1. Co3Ti3GeSi2 (P-62m, hexagonal): LDA unit-cell volume (9 atoms) 112.8 Å³, volume per atom 12.53 Å³
2. Ca2AgGe2 (C2/m): r2SCAN unit-cell volume 458.0 Å³, number of atoms in the cell 20